Crystal, Space group, Functional, Result
W4BSe, "I-4m2, no. 119", PBE, unit cell volume (Z = 2) 183.9 Å³
cubic PbTiO3, Pm-3m, PBEsol, unit cell volume 60.30 Å³; number of atoms in the cell 5
Ca5Si4, "C2/m, no. 12", r2SCAN, unit cell volume 448.7 Å³; number of formula units Z 2
YScTaNbO8, "P2, no. 3", SevenNet-0+D3(BJ) (machine-learned potential), unit cell volume 148.1 Å³; number of formula units Z 1; volume per atom 12.35 Å³